DFT results

Crystal; Symmetry; System; expt.; Functional; Remark; Result
Na3GeTe3; P21/c; -; Na3GeTe3 (monoclinic): density = 3.91 g/cm³ (X-ray density); r2SCAN; -; "density 3.89 g/cm³; energy above competing phases 9 meV/atom; cohesive energy 2.79 eV/atom"
Ge2Se3; P-31m; -; -; optB86b-vdW; -; "density 4.60 g/cm³; energy above competing phases 37 meV/atom"
potassium metaantimonate (KSbO3); R-3; -; -; r²SCAN+rVV10; -; "density 4.57 g/cm³; energy above competing phases 12 meV/atom; cohesive energy 4.29 eV/atom"
Hf2GaC; P63/mmc; -; -; r2SCAN; -; "density 11.24 g/cm³; energy above competing phases 20 meV/atom; cohesive energy 6.64 eV/atom; states at Fermi level 0.25 per eV per atom"
Cu3Nb4ScZr; Fmmm; -; -; r2SCAN; -; "density 7.56 g/cm³; energy above competing phases 157 meV/atom; cohesive energy 5.18 eV/atom; states at Fermi level 1.01 per eV per atom"
glassy As50Ga17Se33; -; -; -; r²SCAN+rVV10; a learned potential made the glass; density 4.76 g/cm³
O6PdTa2; Immm; -; -; r²SCAN+rVV10; -; "density 8.57 g/cm³; cohesive energy 6.74 eV/atom"
glassy Al0.83Hf0.17O1.001N0.389; -; -; -; r²SCAN+rVV10; a learned potential made the glass; density 4.62 g/cm³
Sc3Si4W2; Pnma; -; -; r2SCAN; -; "density 6.96 g/cm³; energy above competing phases 45 meV/atom; cohesive energy 5.83 eV/atom; states at Fermi level 0.55 per eV per atom"
ε-Hf3N2; -; -; -; r2SCAN; -; "density 13.50 g/cm³; energy above competing phases -28 meV/atom; cohesive energy 7.34 eV/atom; states at Fermi level 0.25 per eV per atom"
Mo9Ge; P4/n; -; -; r2SCAN; -; "density 10.04 g/cm³; energy above competing phases 60 meV/atom; cohesive energy 5.46 eV/atom; states at Fermi level 0.46 per eV per atom"
OY3; R-3c; -; -; r2SCAN; -; density 5.04 g/cm³
Pb4Sb6S13; C2/m; -; density = 5.743 g/cm³ (robinsonite, monoclinic, X-ray density); r²SCAN+rVV10; -; density 5.77 g/cm³
Br4I2Na2Te; I4/m; -; -; HSE06; -; "density 3.602 g/cm³; mean distance to the nearest neighbour 2.828 Å; lattice constant a 8.506 Å; lattice constant c 9.520 Å; mean distance from the Na site to its 8 nearest neighbours 3.643 Å"
disilver telluride (Ag2Te); P-3m1; -; Ag2Te (hessite, P21/c): density = 8.5 g/cm³; rev-vdW-DF2; -; "density 8.27 g/cm³; states at Fermi level 0.496 per eV per atom"
AuPdPt10; C2/m; -; -; PBEsol; -; "density 20.61 g/cm³; mean distance to the nearest neighbour 2.757 Å; lattice constant a 7.861 Å; lattice constant b 7.814 Å; lattice constant c 6.230 Å; β of the conventional cell 108.3 °"
AlHTe; P3m1; -; -; r²SCAN+rVV10; -; "density 4.16 g/cm³; energy above competing phases 60 meV/atom; cohesive energy 3.13 eV/atom"
RuY2Zn2; I4/mmm; -; -; r2SCAN; -; "density 6.781 g/cm³; mean distance to the nearest neighbour 2.816 Å; lattice constant a 3.398 Å; lattice constant c 17.37 Å; mean distance from the Y site to its 14 nearest neighbours 3.188 Å"
SSe3Tl3V; R3m; -; -; r2SCAN; -; "density 6.606 g/cm³; mean distance to the nearest neighbour 2.544 Å; lattice constant a 11.09 Å; lattice constant c 6.602 Å; mean distance from S to its nearest neighbour 2.138 Å; mean distance from Se to its nearest neighbour 2.288 Å"
glassy Ge23Si16As7Se29.7S24.3; -; -; -; a learned potential; -; "density 3.378 g/cm³; number density 35.258 atoms/nm³; mean coordination 2.834"
Ba8PPt3; R-3m; -; -; r²SCAN+rVV10; -; "density 5.18 g/cm³; energy above competing phases 45 meV/atom; states at Fermi level 0.53 per eV per atom"
amorphous Y64Hf36 oxide; -; -; -; r²SCAN+rVV10; a learned potential made the glass; density 6.71 g/cm³
pentafluorophosphorane (PF5); P63/mmc; -; -; rev-vdW-DF2; -; "density 2.55 g/cm³; energy above competing phases -810 meV/atom"
Ag2CdSiTe4; I-42m; -; -; r²SCAN+rVV10; -; "density 5.81 g/cm³; energy above competing phases 13 meV/atom; cohesive energy 2.99 eV/atom"
ludwigite-type BCu2FeO5; -; -; -; r²SCAN+U; -; "density 5.12 g/cm³; energy above competing phases 32 meV/atom"
MgO4TiV; Imma; -; -; r²SCAN+U; -; "density 4.07 g/cm³; energy above competing phases 90 meV/atom"
B8N8O6Ti3; P3; -; -; r2SCAN; -; "density 2.77 g/cm³; energy above competing phases 70 meV/atom; cohesive energy 6.75 eV/atom"
amorphous Ti72Ta28 oxide; -; -; -; r²SCAN+rVV10; a learned potential made the glass; density 5.27 g/cm³
AgO; P21/c; -; density = 7.483 g/cm³ (298 K); r2SCAN; -; "density 7.60 g/cm³; energy above competing phases -34 meV/atom; cohesive energy 3.01 eV/atom"
Ag2MgMnO4; P2/c; -; -; r2SCAN; -; "density 6.31 g/cm³; energy above competing phases -62 meV/atom; cohesive energy 4.41 eV/atom"
magnesium telluride (MgTe); R-3m; -; MgTe (wurtzite, P63mc): density = 3.86 g/cm³ (calculated (X-ray) density); r²SCAN+rVV10; elastically unstable; density 3.45 g/cm³
Al4Bi3N; Amm2; under an applied pressure of 4 GPa; -; PBEsol; -; "density 7.605 g/cm³; mean distance to the nearest neighbour 2.424 Å; mean distance from the Bi site to its 4 nearest neighbours 3.031 Å"